compound  symmetry  method  V/N [A^3/atom]
cubic perovskite BaSiO3  Pm-3m  HSE06 hybrid DFT  10.8
BaZnSb2  P4/nmm, no. 129  PET-OMAD-S (machine-learned potential)  29.1